Task: estimate the r2SCAN+rVV10 result for single-layer PtTe₂ supported on Pd (110).
Answer: W_ad (unrelaxed) 2.222 J/m2, vertical separation d_z at the interface 1.972 Å and work function Φ of the contact 4.850 eV